crystal & system & method & remark & formation energy (EF = Eg/2) [eV] \\
\hline
3R-tungsten diselenide & molybdenum-on-tungsten substitution (Mo(W)), under the most favorable growth conditions for the defect & r2SCAN+rVV10 with HSE06 band edges & further charges may be stable & 0.01 \\